Calculated properties

At the PBEsol level, Na2AuSn (F-43m) shows a density of states within about 0.2 eV of the Fermi energy of 0.348 states/eV per atom, an average Fermi velocity of 7.556 10⁵ m/s, a VRH shear modulus G of 16.97 GPa, a VRH Young's modulus of 45.04 GPa, an elastic stiffness constant C11 of 57.80 GPa and an elastic stiffness constant C12 of 36.27 GPa.
At the revPBE level, trigonal TaVC2 (P-3m1, #164) shows a density of states within about 0.2 eV of the Fermi energy of 0.583 states/eV per atom and an average Fermi velocity of 3.299 10⁵ m/s.
At the r2SCAN level, cubic TiN (Fm-3m, #225) (on the lattice of TiC) shows a density of states within about 0.2 eV of the Fermi energy of 0.452 states/eV per atom, an average Fermi velocity of 6.724 10⁵ m/s, an unscreened plasma energy averaged over polarisation directions of 7.403 eV and a ρ × λ (directional average) of 6.267 10⁻¹⁶ Ω m². In the lab, unstrained TiN (Fm-3m) shows a plasma energy of 7 eV.
At the PBE level, the (010) surface of IrPtGeSi (P21/m) (7.3 Å film) shows a density of states within about 0.2 eV of the Fermi energy of 0.482 states/eV per atom.
According to r2SCAN, tetragonal NbZrN2 (P4/nmm, #129) has a density of states within about 0.2 eV of the Fermi energy of 0.352 states/eV per atom.
According to PBEsol, a FeB-type YNi(001) slab (8.1 Å film) has a density of states within about 0.2 eV of the Fermi energy of 0.728 states/eV per atom.
According to PBE, Hf2Zr2TiN5 (I4mm) (+2.4% shear strain between [001] and [110]) has a density of states within about 0.2 eV of the Fermi energy of 0.349 states/eV per atom.
At the optB88-vdW level, tetragonal LaAgSb2 (P4/nmm, #129) (remark: doubtful) shows a density of states within about 0.2 eV of the Fermi energy of 0.300 states/eV per atom.
At the PBEsol level, orthorhombic In3BP4 (Pmmm, #47) shows a density of states within about 0.2 eV of the Fermi energy of 0.452 states/eV per atom.
At the r²SCAN+rVV10 level, rhombohedral GdYO2 (R3m, #160) (remark: doubtful) shows a density of states within about 0.2 eV of the Fermi energy of 0.873 states/eV per atom and a DOS spin polarization near E_F of 0.52 %.
At the r2SCAN level, NiAs-type SnCu (at 6 GPa) shows a density of states within about 0.2 eV of the Fermi energy of 0.276 states/eV per atom, an average Fermi velocity of 12.01 10⁵ m/s, an unscreened plasma energy averaged over polarisation directions of 8.368 eV, a Drude plasma frequency for light polarized in the basal plane of 8.678 eV, a Drude ħω_p (c-axis component) of 7.711 eV and a ρ × λ (directional average) of 9.221 10⁻¹⁶ Ω m².
According to r2SCAN, hexagonal ordered Ta0.5Nb0.5C (P-6m2, #187) has a density of states within about 0.2 eV of the Fermi energy of 0.432 states/eV per atom, an average Fermi velocity of 6.148 10⁵ m/s, an unscreened plasma energy averaged over polarisation directions of 6.339 eV, a Drude plasma frequency for light polarized in the basal plane of 5.596 eV, a Drude ħω_p (c-axis component) of 7.611 eV and a ρ × λ (directional average) of 9.053 10⁻¹⁶ Ω m².